First-principles data

Li–O in 400 nm of Ga18In18N36, doped to 3e17 cm⁻³ was studied in HSE06 multiphonon and radiative capture in SRH statistics, where its common logarithm of the Shockley–Read–Hall recombination lifetime equals -9.58 s.